DFT results

formula, symmetry, method, result
MoGaO4 (molybdenum gallium oxide), Cmmm, r2SCAN, volume of the unit cell 125.8 Å³; number of atoms in the cell 12
Hf2Zr2O (hafnium zirconium oxide), P-3m1, r2SCAN+rVV10, volume of the unit cell 92.79 Å³; number of atoms in the cell 5
Ag2BCl5, P-1, r2SCAN, volume of the unit cell (16 atoms) 405.8 Å³
Cs2MgGe3Se8, P212121, rVV10, volume of the unit cell 1756 Å³; number of atoms in the cell 56; volume per atom 31.36 Å³